First-principles data

Fe₃Ag₄O₇ (R3̄, No. 148)
functional: r²SCAN+U
conventional cell volume (hexagonal axes): 1069 Å³
number of atoms in the cell: 84

LuAlLa₂O₆ (Pm, No. 6)
functional: PBE
conventional cell volume (Z = 1): 168.3 Å³
volume per atom: 16.83 Å³

AlAsO4 (P3121)
functional: MACE-MPA-0 (machine-learned potential)
conventional cell volume (Z = 3): 266.4 Å³

YCaKF₆ (P6̄, No. 174)
functional: HISS
conventional cell volume (9 atoms): 119.1 Å³

Rh2PdSn (I4/mmm)
functional: PET-MAD-S 1.6 (machine-learned potential)
conventional cell volume (8 atoms): 123.2 Å³

MoNi2Si3 (R3m)
functional: PET-OMat-S (machine-learned potential)
conventional cell volume (hexagonal axes): 250.2 Å³
number of atoms in the cell: 18
volume per atom: 13.90 Å³

C₁₃H₁₀CrO₅ (P1̄, No. 2)
functional: r²SCAN+rVV10
conventional cell volume: 574.8 Å³
number of atoms in the cell: 58

OsB (I4₁md, No. 109)
functional: LDA
conventional cell volume: 81.83 Å³
number of formula units Z: 4